Simulation summary

DFT (LDA) run on PtNiSi in P4/nmm finished: density of states within about 0.2 eV of the Fermi level = 0.115 states/eV per atom
DFT-r2SCAN run on ordered NbAs₀.₂₅P₀.₇₅ in C2, +0.75% biaxial strain in the (001) plane finished: density of states within about 0.2 eV of the Fermi level = 0.113 states/eV per atom, energy relative to the unstrained cell = 2.428 meV/atom, mean in-plane stress, positive in tension = 3.083 GPa
HSE12s run on NbTaZr in P3m1, -3.6% biaxial strain in the (0001) plane finished: density of states within about 0.2 eV of the Fermi level = 0.965 states/eV per atom, mean Fermi velocity = 4.256 10⁵ m/s
r²SCAN+rVV10 run on YHfB4 in P6/mmm finished: density of states within about 0.2 eV of the Fermi level = 0.208 states/eV per atom, Drude plasma energy (mean over directions) = 5.536 eV, Drude plasma energy (in the basal plane) = 5.770 eV, Drude plasma energy (along c) = 5.034 eV, resistivity times mean free path, ρλ (mean over directions) = 12.70 10⁻¹⁶ Ω m², resistivity times mean free path, ρλ (in the basal plane) = 11.65 10⁻¹⁶ Ω m²
DFT-PBEsol run on Al₄CuIr₃ in P4/mmm, on the lattice of Co3CuAl4 finished: density of states within about 0.2 eV of the Fermi level = 0.191 states/eV per atom
r²SCAN+SOC run on Cu₄Pt₇ in P1̄, (010) surface, 9.2 Å film finished: density of states within about 0.2 eV of the Fermi level = 0.934 states/eV per atom
BEEF-vdW run on GeSb₂Zr₆ in P6̄2m, (101̄0) surface, 6.5 Å film finished: density of states within about 0.2 eV of the Fermi level = 1.138 states/eV per atom
LDA+SOC run on GeRuZn₂ in P6₃/mmc finished: density of states within about 0.2 eV of the Fermi level = 0.487 states/eV per atom
r²SCAN+rVV10 run on GeMoSi in Fdd2 finished: density of states within about 0.2 eV of the Fermi level = 0.237 states/eV per atom
BEEF-vdW run on Pd8SeS in P-4, -0.8% uniaxial strain along [100] finished: density of states within about 0.2 eV of the Fermi level = 0.501 states/eV per atom
PBEsol+SOC run on Au₂NiPd₃ in P4/mmm, on the lattice of Pd3NiCu2 finished: density of states within about 0.2 eV of the Fermi level = 0.884 states/eV per atom, largest spin moment on one atom = 0.578 μB, largest orbital moment on one atom, in size = 0.051 μB
rMS-RPBEl run on MgPd5 in Cmmm, +2.4% biaxial strain in the (001) plane finished: density of states within about 0.2 eV of the Fermi level = 1.011 states/eV per atom, energy relative to the unstrained cell = 7.067 meV/atom, mean in-plane stress, positive in tension = 2.749 GPa
OFR2 run on La3SnO in Pm-3m, +1.6% biaxial strain in the (001) plane finished: density of states within about 0.2 eV of the Fermi level = 0.985 states/eV per atom, energy relative to the unstrained cell = 5.777 meV/atom, mean in-plane stress, positive in tension = 2.244 GPa
DFT (LDA) run on B₃CHf₂ in Imm2 finished: density of states within about 0.2 eV of the Fermi level = 0.272 states/eV per atom
MS2 run on BiNaSn in P6₃mc finished: density of states within about 0.2 eV of the Fermi level = 0.122 states/eV per atom
DFT-HSE06 run on AsNb₂ in I4/mmm finished: density of states within about 0.2 eV of the Fermi level = 0.531 states/eV per atom
DFT-PBEsol run on Mo₂Ti₂V in R3̄m, (0001) surface, 4.5 Å film finished: density of states within about 0.2 eV of the Fermi level = 1.040 states/eV per atom
DFT-PBEsol run on B₄Ba₂CuIr₂Rh in C222 finished: density of states within about 0.2 eV of the Fermi level = 0.454 states/eV per atom, shear modulus (Hill average) = 51.55 GPa, Young's modulus (Hill average) = 130.2 GPa, Poisson's ratio (Hill average) = 0.263, longitudinal speed of sound in a polycrystal = 4.314 km/s, transverse speed of sound in a polycrystal = 2.447 km/s
DFT-PBEsol run on Al₂CoRh in Fm3̄m finished: density of states within about 0.2 eV of the Fermi level = 0.394 states/eV per atom, mean Fermi velocity = 3.858 10⁵ m/s, shear modulus (Hill average) = 101.0 GPa, Young's modulus (Hill average) = 259.6 GPa, elastic constant C11 = 296.8 GPa, elastic constant C12 = 153.9 GPa
optB86b-vdW run on Al₅NiSc₃ in P6̄2m finished: density of states within about 0.2 eV of the Fermi level = 0.358 states/eV per atom
LDA+SOC run on MgPt₂Y in P4/mmm finished: density of states within about 0.2 eV of the Fermi level = 0.349 states/eV per atom, mean Fermi velocity = 6.137 10⁵ m/s
DFT-PBEsol run on Rh₂Si in Pnma, (010) surface, 7.8 Å film finished: density of states within about 0.2 eV of the Fermi level = 0.846 states/eV per atom
PBEsol+SOC run on Au₃BaSi in P4/nmm finished: density of states within about 0.2 eV of the Fermi level = 0.496 states/eV per atom
DFT (LDA) run on Co2HfSi2 in I4/mmm, -1.5% biaxial strain in the (100) plane finished: density of states within about 0.2 eV of the Fermi level = 0.542 states/eV per atom